First-principles data

trigonal In2TeO6 (indium tellurate) in P321, no. 150, conduction-band electrons | HSE06 + spin-orbit coupling | Seebeck coefficient S at T = 900 K and doping concentration 1e+18 cm⁻³: -460 μV K⁻¹ | Seebeck coefficient S at T = 900 K and doping concentration 1e+19 cm⁻³: -266 μV K⁻¹ | Seebeck coefficient S at T = 900 K and doping concentration 1e+20 cm⁻³: -102 μV K⁻¹
pyrite-type magnesium ditelluride in Pa-3, no. 205, conduction-band electrons | HSE06 + spin-orbit coupling | Seebeck coefficient S at T = 900 K and doping concentration 1e+18 cm⁻³: -721 μV K⁻¹ | Seebeck coefficient S at T = 900 K and doping concentration 1e+19 cm⁻³: -523 μV K⁻¹ | Seebeck coefficient S at T = 900 K and doping concentration 1e+20 cm⁻³: -331 μV K⁻¹ | Seebeck coefficient S at T = 900 K and doping concentration 1e+21 cm⁻³: -162 μV K⁻¹
orthorhombic La2Ru3Ge5 in Ibam, no. 72, conduction-band electrons | HSE06 + spin-orbit coupling | Seebeck coefficient S at T = 900 K and doping concentration 1e+18 cm⁻³: 4 μV K⁻¹ | Seebeck coefficient S at T = 900 K and doping concentration 1e+19 cm⁻³: 4 μV K⁻¹ | Seebeck coefficient S at T = 900 K and doping concentration 1e+20 cm⁻³: 0 μV K⁻¹ | Seebeck coefficient S at T = 900 K and doping concentration 1e+21 cm⁻³: -22 μV K⁻¹
orthorhombic SrNH (strontium imide) in Pnma, no. 62, conduction-band electrons | r2SCAN + spin-orbit coupling | Seebeck coefficient S at T = 900 K and doping concentration 1e+18 cm⁻³: -674 μV K⁻¹ | Seebeck coefficient S at T = 900 K and doping concentration 1e+19 cm⁻³: -476 μV K⁻¹ | Seebeck coefficient S at T = 900 K and doping concentration 1e+20 cm⁻³: -282 μV K⁻¹ | Seebeck coefficient S at T = 900 K and doping concentration 1e+21 cm⁻³: -115 μV K⁻¹
Sr2C3 in Fdd2, electrons | HSE06 + spin-orbit coupling | Seebeck coefficient S at T = 900 K and doping concentration 1e+18 cm⁻³: -751 μV K⁻¹ | Seebeck coefficient S at T = 900 K and doping concentration 1e+19 cm⁻³: -553 μV K⁻¹ | Seebeck coefficient S at T = 900 K and doping concentration 1e+20 cm⁻³: -355 μV K⁻¹ | Seebeck coefficient S at T = 900 K and doping concentration 1e+21 cm⁻³: -159 μV K⁻¹
Ba4ZrN4 in P-1, electrons | r2SCAN + spin-orbit coupling | Seebeck coefficient S at T = 900 K and doping concentration 1e+18 cm⁻³: -652 μV K⁻¹ | Seebeck coefficient S at T = 900 K and doping concentration 1e+19 cm⁻³: -458 μV K⁻¹ | Seebeck coefficient S at T = 900 K and doping concentration 1e+20 cm⁻³: -264 μV K⁻¹ | Seebeck coefficient S at T = 900 K and doping concentration 1e+21 cm⁻³: -102 μV K⁻¹
triclinic In2(C2O4)(SeO3)2·4H2O in P-1, no. 2, hole carriers | HSE06 + spin-orbit coupling | Seebeck coefficient S at T = 900 K and doping concentration 1e+18 cm⁻³: 742 μV K⁻¹ | Seebeck coefficient S at T = 900 K and doping concentration 1e+19 cm⁻³: 543 μV K⁻¹ | Seebeck coefficient S at T = 900 K and doping concentration 1e+20 cm⁻³: 345 μV K⁻¹ | Seebeck coefficient S at T = 900 K and doping concentration 1e+21 cm⁻³: 147 μV K⁻¹
YHfF7 in P21, electrons | r2SCAN + spin-orbit coupling | Seebeck coefficient S at T = 900 K and doping concentration 1e+18 cm⁻³: -764 μV K⁻¹ | Seebeck coefficient S at T = 900 K and doping concentration 1e+19 cm⁻³: -566 μV K⁻¹ | Seebeck coefficient S at T = 900 K and doping concentration 1e+20 cm⁻³: -368 μV K⁻¹ | Seebeck coefficient S at T = 900 K and doping concentration 1e+21 cm⁻³: -173 μV K⁻¹